Computed values

At the r2SCAN level, trigonal TiCr2CN2 [P3m1] (remark: another spin order may be lower) shows a net moment of 0.68 μB/formula unit.
According to r²SCAN+rVV10, WGa15Ge4Sb8Te4 [Cm] has a net moment of 0.00 μB/formula unit.
According to r²SCAN+U, triclinic BaV13O18 [P1] has a magnetic moment per formula unit of 3.00 μB.
At the r2SCAN level, tetragonal Be5Zn7P8 [P-4m2] shows a total spin moment per formula unit of 0.00 μB.
According to r2SCAN, monoclinic pentavanadium octasulfide (V5S8) [C2/m] has a total spin moment per formula unit of 0.00 μB.
According to r2SCAN, Ti4RuO10 [P42/mnm] has a total magnetic moment of 0.00 μB/formula unit.
At the PBEsol level, Mn2Fe2PtNi [Amm2] (remark: doubtful; another spin order may be lower) shows a magnetic moment of 1.18 μB per formula unit.
According to r2SCAN, trigonal LiCo2Rh [P3m1] (remark: the magnetic order is undecided) has a net magnetic moment of 3.79 μB per formula unit.